DFT results

[r2SCAN meta-GGA] Nb2InSn [P-6m2]: magnetic moment = 0.00 μ_B/atom
[DFT (PBEsol)] gadolinium palladium silicide (GdPd2Si2) [No. 139]: magnetic moment = 1.41 μ_B/atom